InSr2SbSe5 (Cmc2_1, No. 36) | r²SCAN+rVV10 shifted to the HSE06 gap | RI (long-wavelength limit) 2.88 | electronic dielectric constant 8.32 | n at 589 nm 3.45 | birefringence Δn at long wavelengths 0.255 | birefringence value (Δn) at λ = 589 nm 0.534 | threshold energy for direct absorption of 1 per micrometer 2.12 eV
indium monophosphide, +1.2% shear strain between [110] and [001] | DFT-PBEsol | strain-induced change in total energy 0.493 meV/atom | shear stress 0.518 GPa
Au2Y3La2 (C2/m, No. 12) | DFT-r2SCAN | D(E_F) 0.93 per eV per atom
Tc6Ti2Mn3Cu3Ca2O24 (P1, No. 1) | r²SCAN+U | bulk modulus B_0 214 GPa
indium(II) telluride (P-6m2, No. 187), at 600 K | r²SCAN+rVV10 | median heat-carrier speed in the least thermally conductive direction 0.71 km/s | τ_median of heat carriers along the axis of smallest κ 32 ps
Mg4In2N (I41/amd), (103) surface, ending in Mg (out of Mg2In) over MgIn (out of Mg2In) and Mg2InN | DFT-r2SCAN | surface energy σ 0.96 J m-2
Au2SrGeS2Se2 (C2, No. 5) | DFT-r2SCAN | calculated density 6.145 g cm⁻³ | avg. NN distance r_NN 2.397 angstrom | lattice constant a 10.93 angstrom | unit-cell parameter b 6.511 angstrom | c-axis length 7.655 angstrom | average of the 5 shortest interatomic distances from the Au site 2.864 angstrom
Rb3ScTe3 (C2/m) | DFT-HSE06 | theoretical minimum vertical gap between the valence and conduction bands 2.72 eV
V2O5 (Pnma), interstitial V, in equilibrium with the phases into which the crystal would decompose | r²SCAN+rVV10 with HSE06 band edges (remark: further charges may be stable) | charge-state +5 formation energy (E_F at the VB maximum) -9.62 eV | charge-state +4 formation energy (E_F at the VB maximum) -7.86 eV | charge-state +2 formation energy (E_F at the VB maximum) -3.18 eV | charge-state +1 formation energy (E_F at the VB maximum) -0.27 eV
IrMgCa (P-62m, No. 189) | DFT-r2SCAN | average volume of calcium atoms by Bader partitioning 13.6 Å3 | average volume of magnesium atoms by Bader partitioning 7.0 Å3 | average volume of iridium atoms by Bader partitioning 41.2 Å3
Al5Zn2Sc4 (P2/m, No. 10) | DFT-r2SCAN | unscreened plasma energy of the conduction electrons 3.79 eV | unscreened plasma energy (minimum over polarisation directions) 3.33 eV | energy of the lowest plasmon mode 14.54 eV | −ε_1/ε_2 at 633 nm 0.08 | absorptance averaged over the solar spectrum in the opaque limit 40 % | luminous transmittance T_lum for a 10 nm thin film 27 %
CaTlCsCl6 (P312, No. 149) | DFT-HSE06 | theoretical energy gap 3.80 eV
Al3Ni4Sc2 (Cmce, No. 64), Ni 2p level, reference: NiAl, in space group 221 | DFT-r2SCAN | BE relative to E_F 852.66 eV | BE shift -0.14 eV | initial-state core-level shift -0.06 eV | BE shift due to core-hole screening -0.09 eV
RuTiO3 (R-3, No. 148), neutral titanium-on-ruthenium antisite defect (Ti_Ru), 40-atom cell, from the pure elements | r²SCAN+D3(BJ) | formation energy -5.47 eV
hexagonal WSi2 (P6222), -1% uniaxial strain along [0001] | DFT-PBEsol | strain-induced change in total energy 1.553 meV/atom | longitudinal stress in uniaxial tension (+) or compression (−) -3.707 GPa
stannite-type SnHgCu2Se4 | MACE-MPA-0 (machine-learned potential) | ΔE_f -0.29 eV/atom
tripotassium phosphide (P6_3/mmc, No. 194) | SevenNet-0 (machine-learned potential) | highest zone-center phonon frequency of the computed cell 144.4 1/cm
Au4Ca3Si2 (C2/m, No. 12) | DFT-r2SCAN | shear modulus G 29.5 GPa | elastic modulus (E) 77.4 GPa | Poisson ratio 0.31 | calculated density 8.02 g cm⁻³ | bulk modulus B 57.5 GPa | universal anisotropic index 0.83
C3H4CdIN3S (P21/c) | r²SCAN+rVV10 | Bader partial charge averaged over Cd sites 1.03 e | Bader partial charge averaged over C sites 0.74 e | Bader partial charge averaged over N sites -1.00 e | Bader partial charge averaged over H sites 0.10 e | Bader partial charge averaged over S sites -0.16 e | Bader partial charge averaged over I sites -0.51 e
KCo(HCO2)3 (C2/c) | r²SCAN+U | bulk modulus B_0 30 GPa
RuCrF6 (R-3, No. 148) | r²SCAN+U | magnetic Curie temperature 103 K | mean-field estimate of the ordering temperature 134 K | Weiss temperature -46 K | width of the magnon spectrum 62 meV | magnon stiffness 191 meV Å² | micromagnetic exchange stiffness 1.6 pJ/m
I-4 Ni3P(110) on Fm-3m LaS(100) | r²SCAN+rVV10 | work per unit area to separate the interface into two free surfaces 2.01 J m-2 | smallest cross-interface atomic separation 2.29 angstrom | work function difference (Ni3P minus LaS) 2.84 eV
InAu12Si (R-3, No. 148) | DFT-r2SCAN (remark: doubtful: it relaxed to a cell whose proportions differ from the given one's by over 8%) | density of electronic states g(E) within roughly 0.4 eV on either side of the Fermi level 0.265 states/eV per atom
Cr2V3B6 (Cmmm, No. 65) | DFT-r2SCAN | theoretical energy gap 0.00 eV
HgSrO2 (P6_3/mmc, No. 194) | DFT-r2SCAN | ΔE_f -1.85 eV/atom
CoBiS (Pmn21), +2.25% biaxial strain in the (010) plane, other dimensions held | DFT-PBEsol | softest optical mode frequency at q = 0 (negative if unstable) 79.40 1/cm
Al3Fe2Mn (Pmmm, No. 47) | DFT-r2SCAN | shear modulus G 73 GPa
a-HfZrOx (Hf:Zr = 65:35) | r²SCAN+rVV10 (remark: a learned potential made the glass) | mass density (ρ) 7.97 g cm⁻³
film of fcc Au(111) on orthorhombic LaInO3(110) | r²SCAN+rVV10 | smallest cross-interface atomic separation 2.20 angstrom | interfacial dipole energy 1.42 eV
C2Cl3N (P2_1/c, No. 14), at 1.5 GPa | rVV10 | electron effective mass 1.18 mₑ
Sn2CuMgAs4 (I-4, No. 82) | r²SCAN+rVV10 | interband ε_2 averaged over 800–2500 nm 6.7
CuAg2HF6 (Pmn2_1, No. 31) | DFT-HSE06 | largest absolute integrated magnetization in any Cu atomic sphere 0.79 Bohr magnetons | largest absolute integrated magnetization in any Ag atomic sphere 0.33 Bohr magnetons | largest absolute integrated magnetization in any F atomic sphere 0.11 Bohr magnetons